formula & space group & functional & result \\
\hline
ScCoSi & Pnma, #62 & r2SCAN & unit cell volume (Z = 4) 174.0 Å³; volume per atom 14.50 Å³ \\
ordered TlIn0.5Ga0.5Se2 & I-4, #82 & r²SCAN+rVV10 & cell volume (16 atoms) 464.6 Å³; volume per atom 29.04 Å³ \\
Ca4GaSn & P4/mmm, #123 & PET-MAD-S 1.6 (machine-learned potential) & unit cell volume (Z = 1) 209.1 Å³ \\
Nb2PtC & P63/mmc, #194 & r2SCAN & unit cell volume 114.5 Å³; number of atoms in the cell 8; volume per atom 14.31 Å³ \\
GdScS3 & Pnma, #62 & vdW-DF3-opt2 & conventional cell volume 421.8 Å³; number of formula units Z 4; volume per atom 21.09 Å³ \\
NaCrSe2 & R-3m & PBE & unit-cell volume (hexagonal axes) 253.1 Å³; number of atoms in the cell 12 \\
Y3GaO6 & Cmc21 & r²SCAN+rVV10 & cell volume 525.6 Å³; number of atoms in the cell 40 \\
Nb2Mo2O11 & Pmn21, #31 & r2SCAN & cell volume 423.6 Å³; number of atoms in the cell 30; volume per atom 14.12 Å³ \\
Ni2AlSi3 & R3m, #160 & r2SCAN & cell volume (hexagonal axes, Z = 3) 238.3 Å³; volume per atom 13.24 Å³ \\
TaNiGa & P-62m, #189 & PBEsol & cell volume (Z = 3) 125.0 Å³ \\
Hf2ZrWC4 & C2/m, #12 & PBE & unit-cell volume (16 atoms) 192.0 Å³; volume per atom 12.00 Å³ \\
RbSrLaTi3O9 & Cm & r2SCAN & volume of the unit cell (30 atoms) 365.4 Å³ \\
KBr & Pm-3m & PET-MAD-S 1.6 (machine-learned potential) & cell volume V 63.28 Å³; number of formula units Z 1 \\
Zn4Te3S & P-43m, #215 & PET-MAD-S 1.6 (machine-learned potential) & unit cell volume 208.6 Å³; number of formula units Z 1 \\
ordered Mg0.5Cd0.5O & P4/mmm, #123 & r2SCAN & unit cell volume 46.24 Å³; number of atoms in the cell 4 \\
KSr4Hf3Ti2ON9 & P4/nmm, #129 & r2SCAN & cell volume (40 atoms) 634.0 Å³ \\